DFT results

compound, symmetry, system, functional, remark, result
Y-Zr-Zn compound Y3ZrZn4, #123, -, r2SCAN meta-GGA, -, states at the Fermi level per eV per atom of its element (Y 4d) 1.26; states at the Fermi level per eV per atom of its element (Zr 4d) 0.78; states at the Fermi level per eV per atom of its element (Zn 3d) 0.018
rhodium platinum boride Rh3PtB4, #21, -, AM05, doubtful: it includes the strain energy of another functional's geometry, formation energy 0.07 eV per atom
strontium hexafluorozirconate, #67, interstitial F, r2SCAN with HSE06 band edges, -, zero phonon line (electron capture at charge 0) 5.78 eV; relaxation energy (electron capture at charge 0) 2.16 eV; mean phonon energy (electron capture at charge 0) 42 meV; lower bound on the Huang Rhys factor (electron capture at charge 0) 52.1; classical barrier to nonradiative capture (electron capture at charge 0) 1.51 eV; emission peak if radiative (electron capture at charge 0) 3.61 eV
cubic Mo(100) grown on cubic PbTe(100), -, -, r2SCAN+rVV10, -, shortest distance across 2.86 Å
CoRhZnSn, F-43m, -, r2SCAN meta-GGA, -, largest spin moment within a sphere 1.37 μB
barium nickel trioxide, #185, "temperature: 300, grain: 20", Boltzmann equation in r2SCAN, -, "mean lattice thermal conductivity at 300 K by the Boltzmann equation in r2SCAN 14.87 W/(m K); lattice thermal conductivity in its worst direction at 300 K by the Boltzmann equation in r2SCAN 2.63 W/(m K); ratio of the best direction's lattice thermal conductivity to the worst's at 300 K by the Boltzmann equation in r2SCAN 14.95; mean width of the phonons, as a share of their frequency, at 300 K by the Boltzmann equation in r2SCAN 1.48 %; share of the lattice thermal conductivity that is tunnelling between modes at 300 K by the Boltzmann equation in r2SCAN 5.89 %; mean lattice thermal conductivity in r2SCAN at 300 K in grains of 20 nm 8.04 W/(m K)"
hafnium tin zirconium selenide Hf2SnZrSe8, #156, -, r2SCAN+rVV10, -, calculated smallest direct gap 1.317 eV
K2SbCl5, #14, -, r2SCAN+rVV10, -, bulk modulus 18 GPa